## gurimite (Ba₃V₂O₈)
r2SCAN meta-GGA results
cell volume V (hexagonal axes): 620.1 Å³
number of atoms in the cell: 39

## Y₂AuC [P6₃/mmc, no. 194]
r2SCAN meta-GGA results
cell volume V: 164.5 Å³
number of formula units Z: 2

## Ni₃Ga₂Al [Cmmm, no. 65]
DFT (PBEsol) results
cell volume V (12 atoms): 141.7 Å³

## CrGeS₃ [P2₁/m, no. 11]
r2SCAN+rVV10 results
cell volume V (Z = 2): 187.5 Å³

## zinc-blende InP [F4̄3m, no. 216]
HSE06+D3 results
cell volume V: 198.2 Å³
number of formula units Z: 4

## Dy₂LuPbB [P4/mmm, no. 123]
r2SCAN meta-GGA results
cell volume V: 123.4 Å³
number of formula units Z: 1

## half-Heusler MgPdSb [F-43m]
r2SCAN meta-GGA results
cell volume V: 249.4 Å³
number of atoms in the cell: 12

## W3TaS6Se2 [Imm2]
PBE+D3(BJ) results
cell volume V: 439.2 Å³
number of formula units Z: 2
volume per atom: 18.30 Å³

## KSbS2 [C2/c]
r2SCAN+rVV10 results
cell volume V (Z = 4): 458.4 Å³

## TaVB₄ [P6/mmm, no. 191]
DFT (PBEsol) results
cell volume V: 50.26 Å³
number of atoms in the cell: 6

## Y₃Rh₂Ge [Pnma, no. 62]
r2SCAN meta-GGA results
cell volume V: 527.5 Å³
number of formula units Z: 4

## KEu₂Cl₇ [P2₁/c, no. 14]
HSE06 hybrid DFT results
cell volume V: 1219 Å³
number of atoms in the cell: 40
volume per atom: 30.47 Å³

## NpGa6 [P4/nbm]
DFT (PBE) results
cell volume V: 271.5 Å³
number of atoms in the cell: 14

## Hf₃Al₃C₅ [P6₃/mmc, no. 194]
r2SCAN meta-GGA results
cell volume V (22 atoms): 261.2 Å³

## Nb₂AlC [R3m, no. 160]
r2SCAN meta-GGA results
cell volume V (hexagonal axes): 174.6 Å³
number of formula units Z: 3
volume per atom: 14.55 Å³

## Al₄N₂PAs [R3m, no. 160]
HISS results
cell volume V (hexagonal axes, 24 atoms): 366.2 Å³